DFT results

NaSrAu4 [F-43m] by DFT (r2SCAN) -> theoretical density 11.59 g/cm3, energy relative to competing phases 37 meV per atom, cohesive energy Ec 3.31 eV per atom, N(EF) 0.43 per eV per atom